Simulation summary

titanium telluride Ti3Te7 (P-3, No. 147)
functional: r2SCAN+rVV10
conventional cell volume (20 atoms): 558.8 Å³

hafnium niobium nitride HfNb3N4 (Pmm2, No. 25)
functional: PBEsol
conventional cell volume: 85.07 Å³
number of formula units Z: 1